First-principles data

- B2 PdCu [Pm-3m], +3% biaxial strain in the (110) plane, other dimensions held: DFT-LDA mean Fermi velocity 3.698 10⁵ m/s